At the hybrid DFT (HSE06) level, Si on the Al site in a-O-La-Al (20 at.% La and 20 at.% Al, balance O) (mean value for the sites sampled) (remark: this method missed its lab check; a learned potential made the glass) shows a vertical trap level above the valence band edge for q = -1 → 0 of 1.59 eV and an E_CBM − ε_vert(-1→0) of 3.68 eV.
At the hybrid DFT (HSE06) level, F on N's site in amorphous Si4O5N2 (mean over sites) (remark: this method missed its lab check in oxides; a learned potential made the glass; HSE06 spreads holes too much in silica; only 1 of 6 sites gave a value) shows a vertical trap level above the valence band edge for q = 0 → -1 of 6.22 eV and an E_CBM − ε_vert(0→-1) of -0.61 eV.
According to hybrid DFT (HSE06), C at an interstitial site in a-O-La (40 at.% La, balance O) (mean value for the sites sampled) (remark: this method missed its lab check; a learned potential made the glass) has a vertical trap level above the valence band edge for q = 0 → +1 of 1.77 eV, an E_CBM − ε_vert(0→+1) of 3.02 eV, a vertical trap level above the valence band edge for q = 0 → -1 of 4.12 eV, an E_CBM − ε_vert(0→-1) of 0.61 eV, a vertical trap level above the valence band edge for q = -1 → 0 of 2.10 eV and an E_CBM − ε_vert(-1→0) of 2.69 eV.
According to hybrid DFT (HSE06), Na at an interstitial site in a-O-Sr-Ti (20 at.% Sr and 20 at.% Ti, balance O) (mean value for the sites sampled) (remark: this method missed its lab check; a learned potential made the glass; only 2 of 6 sites gave a value) has a vertical trap level above the valence band edge for q = 0 → +1 of 2.83 eV and an E_CBM − ε_vert(0→+1) of 2.07 eV.